DFT results

Calculations on rhombohedral LaYScAlO₆ (R3) with LDA (VWN) (remark: doubtful) yield an electron effective mass of 1.71 m_e.
Calculations on Mg(Zn) in orthorhombic MgZnS₂ (magnesium zinc sulfide) (Pmc2₁) (in the growth that favours it most) with r²SCAN with HSE06 band edges yield a formation energy with Fermi level at valence band top (charge +2) of 0.96 eV and a formation energy with Fermi level at valence band top (charge 0) of 0.01 eV.
With r²SCAN, we obtain for amorphous W58Ir25Fe17 (remark: a learned potential made the glass; some cells are partly ordered) a density of 18.0 g/cm³.
Calculations on stannite-type Cu₂HgSnTe₄ with r²SCAN+rVV10 yield a sunlight absorbed by an opaque piece of 63 %, a daylight through a 10 nm film of 44 %, a width of hyperbolic range of 0.00 eV and a mean interband ε2 from 800 to 2500 nm of 8.6.
Calculations on p-type carriers in trigonal PbBAsO₅ (P3₁) with r²SCAN + spin-orbit coupling yield a Seebeck coefficient at 600 K (doping 1e+18 per cm³) of 734 μV/K, a Seebeck coefficient at 600 K (doping 1e+19 per cm³) of 535 μV/K, a Seebeck coefficient at 600 K (doping 1e+20 per cm³) of 337 μV/K and a Seebeck coefficient at 600 K (doping 1e+21 per cm³) of 138 μV/K.
Calculations on v(O)⁰ (next to 2 Mg and 2 Zr) in monoclinic Mg₂ZrO₄ (magnesium zirconium oxide) (C2/m) (42-atom cell) with HSE yield a calculated widest gap near the Fermi level of 2.973 eV and a calculated gap between filled and empty levels of 2.309 eV.
With r²SCAN, we obtain for monoclinic Mg-Ni-Ag compound Mg₈NiAg₂ (C2/m) a plasma frequency of 5.84 eV, a rms Fermi velocity of 8.41 ×10⁵ m/s, a resistivity times mean free path of 12.9 ×10⁻¹⁶ Ω m², a lowest plasma frequency of 5.09 eV, a highest plasma frequency of 6.20 eV and a resistivity times mean free path along best axis of 11.8 ×10⁻¹⁶ Ω m².
Calculations on v(N) in monoclinic Y₃ONS₂ (C2/m) with r²SCAN with HSE06 band edges (remark: further charges may be stable) yield an emission width at 300 K (hole capture at charge +1) of 0.38 eV.
Calculations on tetragonal AgAlSiTe₄ (I4̄) with r²SCAN+rVV10 yield a volume of 30 Å³/atom.
Calculations on monoclinic C₈H₁₀Cl₂N₆Zn (C2/c) with r²SCAN+rVV10 yield a mean Bader charge (Zn) of 1.19 e, a mean Bader charge (C) of 0.69 e, a mean Bader charge (N) of -1.32 e, a mean Bader charge (H) of 0.26 e and a mean Bader charge (Cl) of -0.69 e.
Calculations on Fe2TiO5 (Cmcm) (at 600 K) with r²SCAN+U yield a lattice thermal conductivity of 4.7 W/(m K), an isotopically pure lattice thermal conductivity of 4.7 W/(m K), a lattice thermal conductivity in 100 nm grains of 3.5 W/(m K), a lattice thermal diffusivity of 1.4 mm²/s, an isochoric heat capacity of 3.34 MJ/(m³ K) and a heat capacity weighted anharmonic linewidth percent of frequency of 7.0.
Calculations on tetragonal Co-Pt compound CoPt₅ (P4/mmm) with MACE-MPA-0 (machine-learned potential) (remark: without LO-TO splitting) yield a highest zone-center phonon of 212 cm-1.
With r²SCAN, we obtain for tetragonal SrMg₂Ge₂ (strontium magnesium germanide) (I4/mmm) a field gradient Vzz (Sr) of 1.97 ×10²¹ V/m², a field gradient's asymmetry (Sr) of 0.00, a quadrupole coupling size (Sr) of 14.5 MHz, a highest NQR line (Sr) of 2.42 MHz, a field gradient Vzz (Mg) of -0.25 ×10²¹ V/m² and a field gradient's asymmetry (Mg) of 0.00.
Calculations on ZnGeAsP (I212121) with r²SCAN yield a band gap's slope at 300 K of -0.33 meV/K, a band gap's zero point shift of -60 meV, a band gap's shift at 300 K of -124 meV, a band gap's change from 0 to 300 K of -64 meV and a mean electronic permittivity of 11.80.
Calculations on CoPd2 (C2/m) with r²SCAN yield a magnetic moment of 0.9 μB/atom.
With r²SCAN, we obtain for hexagonal Re-Ru-Os compound Re₂RuOs (P6̄m2) a formation energy of -0.1 eV/atom.
Calculations on antiperovskite Li₃OBr (temperature: 300) with GGA-PBEsol yield a lattice thermal conductivity in its best direction at 300 K by the Boltzmann equation in PBEsol of 5.09 W/(m K), a mean lattice thermal conductivity with one isotope of each element at 300 K by the Boltzmann equation in PBEsol of 5.18 W/(m K), a share of the heat-carrying phonons' scattering that is by four-phonon collisions at 300 K by the Boltzmann equation in PBEsol of 15.0 %, a free path beyond which half of the heat is carried at 300 K by the Boltzmann equation in PBEsol of 23.8 nm, a lattice thermal conductivity along a at 300 K by the Boltzmann equation in PBEsol of 5.09 W/(m K) and a lattice thermal conductivity along b at 300 K by the Boltzmann equation in PBEsol of 5.09 W/(m K).
With GGA-PBEsol, we obtain for tetragonal In₄AlN₅ (indium aluminum nitride) (I4̄m2) a lowest optical phonon at the zone centre (negative if imaginary) of 81.88 cm⁻¹.
Calculations on monoclinic CaBiO₂Cl (P2₁/m) with r²SCAN yield a quadrupole coupling size (Bi) of 598 MHz, a highest NQR line (Bi) of 98.6 MHz, a field gradient Vzz (Cl) of -0.88 ×10²¹ V/m², a field gradient's asymmetry (Cl) of 0.31, a quadrupole coupling size (Cl) of 1.74 MHz and a highest NQR line (Cl) of 0.882 MHz.
Calculations on Ca2B2O5 (P212121) with r²SCAN yield a mean phonon frequency (Ca) of 226 cm-1, a mean phonon frequency (B) of 903 cm-1 and a mean phonon frequency (O) of 492 cm-1.
With r²SCAN, we obtain for triclinic SrAuF₆ (strontium gold fluoride) (P1̄) (at 300 K) a lattice thermal conductivity within one 100 nm grain (a) of 1.7 W/(m K), a lattice thermal conductivity within one 100 nm grain (b) of 1.4 W/(m K) and a lattice thermal conductivity within one 100 nm grain (c) of 1.6 W/(m K).
Calculations on monoclinic C₁₄H₁₆N₂O₆Zn (P2₁/c) with r²SCAN+rVV10 yield a nearest neighbours (H–O) of 0.98 Å, a nearest neighbours (H–C) of 1.08 Å, a nearest neighbours (C–O) of 1.26 Å, a nearest neighbours (N–C) of 1.33 Å, a nearest neighbours (C–C) of 1.38 Å and a nearest neighbours (Zn–O) of 2.10 Å.
Calculations on trigonal Al₃PAsSb (P3m1) with GGA-PBEsol yield an elastic constant C13 of 36.49 GPa, an elastic constant C33 of 134.9 GPa, an elastic constant C44 of 31.41 GPa, a Poisson's ratio (Hill average) of 0.272, a Vickers hardness (empirical estimate) of 5.496 GPa and a longitudinal speed of sound in a polycrystal of 5.724 km/s.
Calculations on trigonal CsMgUBr₆ (cesium magnesium uranium bromide) (P3̄1c) with r²SCAN+U yield an energy above hull of 40 meV/atom and a density of 3.89 g/cm³.
With r²SCAN+rVV10 with HSE06 band edges, we obtain for CdSnAs₂ (110) on a CdSnP₂ (110) substrate (remark: not checked against measurements) a valence offset (film less substrate) of 0.45 eV and a conduction offset (film less substrate) of -0.56 eV.
Calculations on tetragonal Sc-Rh-In-Al compound ScRhInAl₄ (P4/mmm) with r²SCAN yield a quadrupole coupling size (Al) of 14.8 MHz and a highest NQR line (Al) of 4.20 MHz.
With r²SCAN + spin-orbit coupling, we obtain for mobile electrons in cubic Sr₆GeO₈ (Fm3̄m) a highest power factor over relaxation time (300 K) of 2.6 ×10¹⁰ W/(m K² s), a highest power factor over relaxation time (600 K) of 7.2 ×10¹⁰ W/(m K² s) and a highest power factor over relaxation time (900 K) of 13 ×10¹⁰ W/(m K² s).
With r²SCAN+rVV10, we obtain for 57Fe Mössbauer spectroscopy of rhombohedral La-Fe-Bi compound La₃FeBi (R3m) an isomer shift against α-iron (Fe) of -0.32 mm/s, a quadrupole splitting (Fe) of -0.16 mm/s, a field gradient Vzz (Fe) of -0.99 ×10²¹ V/m² and a field gradient's asymmetry (Fe) of 0.00.
With r²SCAN+rVV10 with HSE06 band edges, we obtain for W on S's site in 3R-WS2 (R3m) (site 3a at 0 0 0.42) (remark: further charges may be stable) a unpaired electrons (charge +1) of 1 and a unpaired electrons (charge -1) of 1.
Calculations on the (0 1 1) surface plane of orthorhombic La₃BiO₇ (lanthanum bismuth oxide) (Cmcm) (terminated by 2 O over O and 2 O, from the bulk band edges) with HSE yield a surface electron affinity of 4.0 eV.
With r²SCAN, we obtain for orthorhombic Ti-Mo compound TiMo (Cmmm) a colour CIELAB (L*) of 82, a colour CIELAB (a*) of 0.00, a colour CIELAB (b*) of 5 and a colour CIELAB (C*) of 5.
Calculations on NbCo2Cu (P4/mmm) with SevenNet-0 (machine-learned potential) (remark: doubtful: it relaxed to a cell whose proportions differ from the given one's by over 8%) yield a volume of 12 Å³/atom.